{"formula": "HgAg2GeTe3Se", "sg": "No. 8", "xc": "r2SCAN+rVV10", "b-axis hole mass mh,b [mₑ]": 0.18, "hole eff. mass (5° from ab-plane normal) [mₑ]": 0.47, "hole mass 5° off the a-axis [mₑ]": 1.6}
{"formula": "BaO", "sg": "P63/mmc", "xc": "r2SCAN+rVV10", "basal-plane hole effective mass [mₑ]": 1.7, "hole effective mass along the c axis [mₑ]": 1.0}